Computed values

Compound & Symmetry & Functional & Result \\
\hline
Mo2AgYO8 & I-4m2 & DFT-r2SCAN & conduction-band density-of-states effective mass 1.1 mₑ; effective DOS Nc (T = 300 K) 2.9e+19 per cm³; splitting between the lowest and second-lowest conduction bands 0.41 eV; hole effective mass 2.5 mₑ; mdh* 2.2 mₑ; Nv at room temperature 8.3e+19 per cm³ \\
TlCsGeOS2 & C2/m & r2SCAN+rVV10 & conduction-band density-of-states effective mass 1.5 mₑ; effective DOS Nc (T = 300 K) 4.8e+19 per cm³; splitting between the lowest and second-lowest conduction bands 0.42 eV; hole effective mass 1.1 mₑ; mdh* 2.8 mₑ; Nv at room temperature 1.2e+20 per cm³ \\
IrCdBr6 & C2/m & r2SCAN+rVV10 & conduction-band density-of-states effective mass 7.0 mₑ; effective DOS Nc (T = 300 K) 4.6e+20 per cm³; energy of the next same-spin conduction band above the lowest conduction band 1.73 eV; hole effective mass 6.8 mₑ; mdh* 6.2 mₑ; Nv at room temperature 3.9e+20 per cm³ \\
Fe2ScGe2 & Pbcm & DFT-r2SCAN & conduction-band density-of-states effective mass 3.8 mₑ; effective DOS Nc (T = 300 K) 1.9e+20 per cm³; energy of the next same-spin conduction band above the lowest conduction band 0.02 eV; hole effective mass 0.82 mₑ; mdh* 1.6 mₑ; Nv at room temperature 5.3e+19 per cm³ \\
Na2SrVCl6 & R3 & r2SCAN+U+rVV10 & conduction-band density-of-states effective mass 9.5 mₑ; effective DOS Nc (T = 300 K) 7.4e+20 per cm³; energy of the next same-spin conduction band above the lowest conduction band 0.00 eV; spin splitting between the conduction band edges 0.63 eV; hole effective mass 20 mₑ; mdh* 17 mₑ \\
Bi3GaSe6 & Cmc21 & r2SCAN+rVV10 & conduction-band density-of-states effective mass 0.60 mₑ; effective DOS Nc (T = 300 K) 1.2e+19 per cm³; splitting between the lowest and second-lowest conduction bands 0.00 eV; hole effective mass 1.1 mₑ; mdh* 1.5 mₑ; Nv at room temperature 4.4e+19 per cm³ \\
Cs2LiAgF6 & P-3m1 & DFT-r2SCAN & conduction-band density-of-states effective mass 23 mₑ; effective DOS Nc (T = 300 K) 2.8e+21 per cm³; energy of the next same-spin conduction band above the lowest conduction band 0.00 eV; spin splitting between the conduction band edges 4.93 eV; hole effective mass 40 mₑ; mdh* 21 mₑ \\
PdBiO3 & P2_1/m & DFT-r2SCAN & conduction-band density-of-states effective mass 6.0 mₑ; effective DOS Nc (T = 300 K) 3.7e+20 per cm³; splitting between the lowest and second-lowest conduction bands 0.35 eV; hole effective mass 1.7 mₑ; mdh* 2.7 mₑ; Nv at room temperature 1.1e+20 per cm³ \\
Cs3Tl2InCl6 & C2/m & r2SCAN+rVV10 & conduction-band density-of-states effective mass 0.51 mₑ; effective DOS Nc (T = 300 K) 9.1e+18 per cm³; splitting between the lowest and second-lowest conduction bands 1.28 eV; hole effective mass 7.7 mₑ; mdh* 9.6 mₑ; Nv at room temperature 7.4e+20 per cm³ \\
IrCs2Cl2F4 & I4/mmm & r2SCAN+rVV10 & conduction-band density-of-states effective mass 9.4 mₑ; effective DOS Nc (T = 300 K) 7.2e+20 per cm³; energy of the next same-spin conduction band above the lowest conduction band 2.13 eV; spin splitting between the conduction band edges 1.77 eV; hole effective mass 4.1 mₑ; mdh* 4.2 mₑ \\
HoSrIO6 & P-31c & DFT-r2SCAN & conduction-band density-of-states effective mass 0.69 mₑ; effective DOS Nc (T = 300 K) 1.4e+19 per cm³; splitting between the lowest and second-lowest conduction bands 0.36 eV; hole effective mass 5.7 mₑ; mdh* 8.7 mₑ; Nv at room temperature 6.5e+20 per cm³ \\
MnSc2TeO8 & Cmmm & r2SCAN+U & conduction-band density-of-states effective mass 2.6 mₑ; effective DOS Nc (T = 300 K) 1.1e+20 per cm³; energy of the next same-spin conduction band above the lowest conduction band 1.12 eV; hole effective mass 2.0 mₑ; mdh* 2.0 mₑ; Nv at room temperature 7.1e+19 per cm³ \\
NpBe2KBr8 & R-3 & r2SCAN+rVV10 & conduction-band density-of-states effective mass 20 mₑ; effective DOS Nc (T = 300 K) 2.2e+21 per cm³; energy of the next same-spin conduction band above the lowest conduction band 0.10 eV; spin splitting between the conduction band edges 0.81 eV; mdh* 18 mₑ; Nv at room temperature 2e+21 per cm³ \\
AgTl3Na4O8 & C2/m & DFT-r2SCAN & conduction-band density-of-states effective mass 3.4 mₑ; effective DOS Nc (T = 300 K) 1.6e+20 per cm³; splitting between the lowest and second-lowest conduction bands 1.77 eV; hole effective mass 2.4 mₑ; mdh* 10 mₑ; Nv at room temperature 7.9e+20 per cm³ \\
C18H15Cl2NO3 & P-1 & r2SCAN+rVV10 & conduction-band density-of-states effective mass 4.0 mₑ; effective DOS Nc (T = 300 K) 2e+20 per cm³; splitting between the lowest and second-lowest conduction bands 0.23 eV; hole effective mass 3.9 mₑ; mdh* 5.5 mₑ; Nv at room temperature 3.3e+20 per cm³ \\
ZrTe6Cl6 & Pbcm & r2SCAN+rVV10 & conduction-band density-of-states effective mass 5.1 mₑ; effective DOS Nc (T = 300 K) 2.9e+20 per cm³; splitting between the lowest and second-lowest conduction bands 0.00 eV; hole effective mass 2.2 mₑ; mdh* 4.2 mₑ; Nv at room temperature 2.2e+20 per cm³ \\
V4MnO12 & P1 & r2SCAN+U & conduction-band density-of-states effective mass 7.0 mₑ; effective DOS Nc (T = 300 K) 4.7e+20 per cm³; energy of the next same-spin conduction band above the lowest conduction band 0.06 eV; hole effective mass 12 mₑ; mdh* 13 mₑ; Nv at room temperature 1.2e+21 per cm³ \\
C6H11NO4 & C2 & r2SCAN+rVV10 & conduction-band density-of-states effective mass 3.1 mₑ; effective DOS Nc (T = 300 K) 1.4e+20 per cm³; splitting between the lowest and second-lowest conduction bands 0.09 eV; hole effective mass 4.9 mₑ; mdh* 9.7 mₑ; Nv at room temperature 7.5e+20 per cm³ \\
Rb3Fe(PO4)2 & C2/m & r2SCAN+U & conduction-band density-of-states effective mass 11 mₑ; effective DOS Nc (T = 300 K) 8.8e+20 per cm³; energy of the next same-spin conduction band above the lowest conduction band 0.08 eV; hole effective mass 5.6 mₑ; mdh* 8.9 mₑ; Nv at room temperature 6.7e+20 per cm³ \\
C16H30CrO4P2 & P-1 & r2SCAN+rVV10 & conduction-band density-of-states effective mass 8.5 mₑ; effective DOS Nc (T = 300 K) 6.3e+20 per cm³; splitting between the lowest and second-lowest conduction bands 0.03 eV; mdh* 19 mₑ; Nv at room temperature 2.1e+21 per cm³; VB1–VB2 splitting 0.00 eV \\
(CH3NH3)2NaRuCl6 & C2/m & r2SCAN+rVV10 & conduction-band density-of-states effective mass 7.0 mₑ; effective DOS Nc (T = 300 K) 4.6e+20 per cm³; energy of the next same-spin conduction band above the lowest conduction band 1.47 eV; spin splitting between the conduction band edges 1.29 eV; hole effective mass 7.1 mₑ; mdh* 4.1 mₑ \\
ZrF4·3H2O & P21/c & r2SCAN+rVV10 & conduction-band density-of-states effective mass 12 mₑ; effective DOS Nc (T = 300 K) 1.1e+21 per cm³; splitting between the lowest and second-lowest conduction bands 0.00 eV; hole effective mass 27 mₑ; mdh* 18 mₑ; Nv at room temperature 1.9e+21 per cm³ \\
EuMnOS & P63mc & DFT-r2SCAN & conduction-band density-of-states effective mass 1.8 mₑ; effective DOS Nc (T = 300 K) 6.2e+19 per cm³; energy of the next same-spin conduction band above the lowest conduction band 0.00 eV; hole effective mass 45 mₑ; mdh* 30 mₑ; Nv at room temperature 4.2e+21 per cm³ \\
Nb3SeIBr3Cl3 & P3m1 & r2SCAN+rVV10 & conduction-band density-of-states effective mass 6.2 mₑ; effective DOS Nc (T = 300 K) 3.8e+20 per cm³; splitting between the lowest and second-lowest conduction bands 0.66 eV; hole effective mass 7.9 mₑ; mdh* 13 mₑ; Nv at room temperature 1.2e+21 per cm³ \\
K2SeCl4 & I4/mmm & r2SCAN+rVV10 & conduction-band density-of-states effective mass 3.3 mₑ; effective DOS Nc (T = 300 K) 1.5e+20 per cm³; splitting between the lowest and second-lowest conduction bands 0.67 eV; hole effective mass 8.6 mₑ; mdh* 15 mₑ; Nv at room temperature 1.4e+21 per cm³ \\
Ba2YbCmO6 & Fm-3m & DFT-r2SCAN & conduction-band density-of-states effective mass 6.9 mₑ; effective DOS Nc (T = 300 K) 4.6e+20 per cm³; energy of the next same-spin conduction band above the lowest conduction band 0.00 eV; spin splitting between the conduction band edges 2.44 eV; hole effective mass 1.7 mₑ; mdh* 3.8 mₑ \\
C21H14NOP & P2_1 & r2SCAN+rVV10 & conduction-band density-of-states effective mass 10 mₑ; effective DOS Nc (T = 300 K) 7.9e+20 per cm³; splitting between the lowest and second-lowest conduction bands 0.00 eV; hole effective mass 8.5 mₑ; mdh* 4.8 mₑ; Nv at room temperature 2.7e+20 per cm³ \\
MnFe3Sb2P6O24 & P1 & r2SCAN+U & conduction-band density-of-states effective mass 3.4 mₑ; effective DOS Nc (T = 300 K) 1.6e+20 per cm³; energy of the next same-spin conduction band above the lowest conduction band 0.52 eV; spin splitting between the conduction band edges 0.53 eV; hole effective mass 7.8 mₑ; mdh* 5.5 mₑ \\
AgPtO2 & P2/m & DFT-r2SCAN & conduction-band density-of-states effective mass 1.3 mₑ; effective DOS Nc (T = 300 K) 3.8e+19 per cm³; splitting between the lowest and second-lowest conduction bands 1.22 eV; hole effective mass 2.7 mₑ; mdh* 3.2 mₑ; Nv at room temperature 1.4e+20 per cm³ \\
CsIrP2O8 & C2/m & DFT-r2SCAN & conduction-band density-of-states effective mass 8.1 mₑ; effective DOS Nc (T = 300 K) 5.8e+20 per cm³; energy of the next same-spin conduction band above the lowest conduction band 0.23 eV; hole effective mass 8.8 mₑ; mdh* 13 mₑ; Nv at room temperature 1.2e+21 per cm³ \\
cubic double perovskite OsHoBa2O6 & - & DFT-r2SCAN & conduction-band density-of-states effective mass 1.5 mₑ; effective DOS Nc (T = 300 K) 4.6e+19 per cm³; energy of the next same-spin conduction band above the lowest conduction band 0.63 eV; hole effective mass 2.1 mₑ; mdh* 3.2 mₑ; Nv at room temperature 1.4e+20 per cm³ \\
Pb3Si2B6O16 & P-1 & DFT-r2SCAN & conduction-band density-of-states effective mass 1.1 mₑ; effective DOS Nc (T = 300 K) 2.9e+19 per cm³; splitting between the lowest and second-lowest conduction bands 0.81 eV; hole effective mass 3.9 mₑ; mdh* 5.5 mₑ; Nv at room temperature 3.3e+20 per cm³ \\